According to r²SCAN with HSE06 band edges, a film of W<sub>5</sub>Si<sub>3</sub> on Si(111), with Mo segregated at the interface (remark: this method failed its lab check) has an n-type Schottky barrier height of 0.42 eV and a p-type Schottky barrier height of 0.70 eV.
At the r²SCAN+rVV10 with HSE06 band edges level, the Ce(001)/ZrO2-terminated BaZrO<sub>3</sub>(001) (cubic perovskite type) interface shows an n-type Schottky barrier height of 0.371 eV.
According to r²SCAN with HSE06 band edges, a film of Yb on AlGaSb<sub>2</sub>(110) (remark: this method failed a lab check: a barrier's change between two contacts on one III–V crystal; this method failed a lab check: a barrier's change between two nitrides or other such compounds on Si or Ge) has an n-type Schottky barrier height of 0.33 eV and a p-type Schottky barrier height of 0.52 eV.
According to r²SCAN with HSE06 band edges, a film of Zn on AlGaSb<sub>2</sub>(001) (remark: this method failed a lab check: a barrier's change between two contacts on one III–V crystal; this method failed a lab check: a barrier's change between two nitrides or other such compounds on Si or Ge) has an n-type Schottky barrier height of 0.53 eV and a p-type Schottky barrier height of 0.32 eV.
At the r²SCAN with HSE06 band edges level, a film of Sc<sub>5</sub>Si<sub>3</sub> on GaAs(001) (remark: this method failed its lab check) shows an n-type Schottky barrier height of 0.51 eV and a p-type Schottky barrier height of 0.72 eV.
According to r²SCAN+rVV10 with HSE06 band edges, a tetragonal TaAs(001) contact on tetragonal Ag<sub>2</sub>ZnSnS<sub>4</sub>(001) (remark: this method failed a lab check: a barrier's change between two metals on one substrate) has an n-type Schottky barrier height of 0.15 eV and a p-type Schottky barrier height of 1.17 eV.
At the r²SCAN with HSE06 band edges level, a film of Ga on AlGaN<sub>2</sub>(0001) (remark: this method failed its lab check) shows an n-type Schottky barrier height of 1.58 eV and a p-type Schottky barrier height of 2.61 eV.
According to r²SCAN+rVV10 with HSE06 band edges, an orthorhombic Ag<sub>3</sub>Sn(001) contact on trigonal BaSb<sub>2</sub>O<sub>6</sub>(11-20) (remark: this method failed a lab check: a barrier's change between two metals on one substrate) has an n-type Schottky barrier height of 1.77 eV and a p-type Schottky barrier height of 3.09 eV.